Calculated properties

At the PET-OMat-S+D3(BJ) (machine-learned potential) level, Ca4BiTe2Br [Cmme] shows a conventional cell volume (32 atoms) of 994.0 Å³.

At the r2SCAN+rVV10 level, Sr$_8$PtBi$_5$ [I$\bar{4}$] shows a unit-cell volume of 992.9 Å³ and a number of atoms in the cell of 28.